First-principles data

Compound & Functional & Remark & Unrelaxed work of separation [J/m²] & Spacing [Å] & Work function of the contact [eV] & Change of vacuum level on adding the sheet [eV] \\
\hline
HfN (100)/monolayer SnS & r2SCAN+rVV10 & the sheet didn't stay whole & 2.071 & 2.955 & 2.292 & 1.611 \\